DFT results

Q: What does r2SCAN+rVV10 with HSE06 band edges give for PbBi2Te4 on PtSTe (remark: unreliable, as it has next to no gap; this method failed a lab check: barrier for holes)?
A: The valence band step from PbBi2Te4 to PtSTe is 0.522 eV.